Calculated properties

With r2SCAN meta-GGA, we obtain for tetragonal Cr$_3$GaN [P$\bar{4}$m2] a conventional cell volume of 62.70 Å³, a number of atoms in the cell of 5 and a volume per atom of 12.54 Å³.